First-principles data

DFT-LDA predicts that orthorhombic InCr2B2 in Cmmm has a cell volume V (Z = 2) of 103.5 Å³. SG4 predicts that orthorhombic tin dioxide (SnO2) in Pbca has a cell volume V of 306.3 Å³, a number of formula units Z of 8 and a volume per atom of 12.76 Å³. r2SCAN+U gives monoclinic Mn5Li11SbO18 in Cc a cell volume V of 1219 Å³ and a number of formula units Z of 4. PBE+D3(BJ) gives trigonal Ga2In2SSe3 in P3m1 a cell volume V of 208.6 Å³ and a number of formula units Z of 1. GGA-PBEsol gives rhombohedral WTi4C5 in R-3m a cell volume V (hexagonal axes, 30 atoms) of 298.9 Å³ and a volume per atom of 9.964 Å³. r2SCAN+rVV10 predicts that monoclinic TbPr2Rb3S6 in C2/m has a cell volume V (24 atoms) of 690.2 Å³ and a volume per atom of 28.76 Å³. MACE-MPA-0 (machine-learned potential) predicts that monoclinic PbThRbCsS4 in P2/m has a cell volume V of 255.1 Å³ and a number of atoms in the cell of 8. MACE-MPA-0 (machine-learned potential) gives orthorhombic NiIr2W3 in Amm2 a cell volume V of 174.6 Å³ and a number of atoms in the cell of 12. r²SCAN predicts that tetragonal GaNi3Mg2H2 in P4/mmm has a cell volume V of 83.76 Å³ and a number of atoms in the cell of 8. r²SCAN predicts that rhombohedral PbSnAlLiO6 in R3 has a cell volume V (hexagonal axes, Z = 3) of 332.8 Å³ and a volume per atom of 11.09 Å³. r²SCAN gives orthorhombic Ga2InP2Sb in Imm2 a cell volume V of 294.4 Å³, a number of atoms in the cell of 12 and a volume per atom of 24.54 Å³. SevenNet-l3i5 (machine-learned potential) gives monoclinic ZrSc2SiO7 in Cm a cell volume V of 297.4 Å³ and a number of formula units Z of 2. r2SCAN+rVV10 gives CsPt4Sb2 in Cmmm a cell volume V of 336.1 Å³ and a number of formula units Z of 2. GGA-PBEsol gives RhPt2Cd in C2/m a cell volume V (Z = 2) of 122.4 Å³. GGA-PBEsol predicts that tetragonal AgRb5O2Te in P4/mmm has a cell volume V (9 atoms) of 298.5 Å³. GGA-PBEsol gives hexagonal V2CuAgO4 in P-6m2 a cell volume V of 86.76 Å³ and a number of formula units Z of 1.